We ran r2SCAN meta-GGA on NiCu5Be7 in R3m and found that its total moment μ_tot is 0.00 μB per formula unit.
We ran HSE06 hybrid DFT on orthorhombic BaCuO2 in Pmma, no. 51 (remark: another spin order may be lower) and found that its magnetic moment is 1.0 μB per formula unit.
We ran r2SCAN meta-GGA on trigonal BiMgF6 in P-31c, no. 163 and found that its total magnetic moment is 0.00 μB/formula unit.
We ran MN15-L on L12 CoPt3 and found that its total magnetic moment is 3.60 μB per formula unit.
When Heusler Ni2VGa is calculated with HSE06 hybrid DFT, the net magnetic moment is 3.97 μB per formula unit.
When hexagonal V5P3 in P63/mcm, no. 193 is calculated with r2SCAN meta-GGA (remark: the magnetic order is undecided), the magnetic moment is 0.09 μB/formula unit.
When orthorhombic NiO2 in Pnnm, no. 58 is calculated with r2SCAN meta-GGA, the net moment is 0.00 μB/formula unit.
When cubic Ta7Ge in Im-3m, no. 229 is calculated with DFT (PBE), the total magnetic moment is 0.00 μB per formula unit.
We ran DFT (PBEsol) on monoclinic MnFe2Ni3 in C2/m, no. 12 (remark: another spin order may be lower) and found that its total spin moment is 8.98 μB per formula unit.
We ran LAK on tetragonal MnFe2Co in P4mm, no. 99 (remark: another spin order may be lower) and found that its total magnetic moment is 10.64 μB/formula unit.
When trigonal Sc5FeS6 in P-31m, no. 162 is calculated with HSE06 hybrid DFT (remark: not the ground state), the total magnetic moment is 2.14 μB per formula unit.
When Cs2AgNdBr6 in Fm-3m is calculated with r2SCAN+rVV10 (remark: 4f moments left out), the magnetic moment per formula unit is 0.00 μB.
We ran r2SCAN meta-GGA on trigonal Ti2V4C5 in P3112, no. 151 and found that its total spin moment is 0.00 μB/formula unit.
We ran RPBE on monoclinic Co2AgCu2 in C2/m, no. 12 (remark: another spin order may be lower) and found that its total spin moment per formula unit is 3.30 μB.
When Re5Fe in Cmmm is calculated with DFT (PBEsol) (remark: doubtful: two programs disagree under PBEsol; another spin order may be lower), the total magnetic moment is 0.66 μB/formula unit.
We ran r2SCAN-L on V2GeC in P63/mmc and found that its total spin moment is 0.00 μB/formula unit.